Simulation summary

Bi₂O₆Se (Ccce); r²SCAN; dω/dP of the highest-frequency phonon: 4.3 cm-1/GPa; −∂ln ν/∂ln V for the topmost phonon mode: 0.58; minimum mode Grüneisen parameter γ_min (ω ≥ 50 cm-1): 0.16; K0: 116 GPa
PtPdS₂ (Pmmm), free holes; r²SCAN + spin-orbit coupling (remark: The undoped crystal's own electrons and holes change the coefficient by 10 μV/K or more up to 10¹⁹ per cm³ at 300 K, up to 10²⁰ at 600 K and up to 10²⁰ at 900 K, and the second set's often at heavier doping and lower temperature too. Those values hang on the gap, and on giving electrons and holes the same relaxation time. r2SCAN usually makes a gap too narrow. HSE06 gives these bands a gap of 0.96 eV); maximum PF/τ at room temperature: 27 ×10¹⁰ W/(m K² s); maximum PF/τ at 600 K: 66 ×10¹⁰ W/(m K² s); maximum PF/τ at 900 K: 92 ×10¹⁰ W/(m K² s)
Bi₂SiO₅(100)/Cu₂ZnSnS₄(100) heterojunction; r²SCAN+rVV10 with HSE06 band edges; VBO (Bi₂SiO₅ − Cu₂ZnSnS₄): -2.40 eV; CBO (Bi₂SiO₅ − Cu₂ZnSnS₄): 0.0111 eV
antiperovskite AlLu₃C; GGA-PBEsol (remark: without LO-TO splitting); highest Γ-point phonon frequency: 377 cm⁻¹
Y5Se2S5 (C2/m); r²SCAN; resistivity × MFP, worst axis: 355 ×10⁻¹⁶ Ω m²
AgRhSr₃ (P2₁/c); r²SCAN; volume per atom: 33.2 Å3/atom
Cr4OF11 (P-1); r²SCAN+U; hole effective mass mh* at 3° from [010]: 50 m_e
Ir₃Ni (Imm2); r²SCAN; intensity reflection coefficient at 450 nm: 66 %; intensity reflection coefficient at 550 nm: 67 %; intensity reflection coefficient at 633 nm: 69 %; intensity reflection coefficient at 650 nm: 69 %
AgNb₀.₇₅Sb₀.₂₅O₃/SrTiO₃ heterojunction grown on PbTiO₃(001); a dielectric-dependent hybrid + spin-orbit coupling (remark: this method failed a lab check: barrier for electrons); CBO (SrTiO₃ − AgNb₀.₇₅Sb₀.₂₅O₃): 0.597 eV
Sn₃Ce (Pm-3m), (100)-oriented surface, terminated by half a plane of CeSn, with 2 Sn beneath; r²SCAN; surface energy per unit area: 0.91 J/m²
Zn₅Rh₆Nb (Cmmm); r²SCAN; N(EF): 0.37 per eV per atom
Ca2Rh5Sn4 (Fmmm); r²SCAN; intensity reflection coefficient at 450 nm: 45 %; intensity reflection coefficient at 550 nm: 51 %; intensity reflection coefficient at 633 nm: 55 %; intensity reflection coefficient at 650 nm: 57 %